- 2H-CuGaO₂ (#194): PBEsol wavenumber of the lowest-lying optical phonon at the Brillouin zone centre (negative if imaginary) 54.30 1/cm, average linear CTE at 300 K 6.741 ppm/°C, CTE perpendicular to c at 300 K 9.207 ppm/°C, CTE ∥ c at 300 K 1.810 ppm/°C, mode-averaged Grüneisen parameter at T = 300 K 1.082, constant-pressure heat capacity (Cp) at 300 K 78.20 J/(mol K)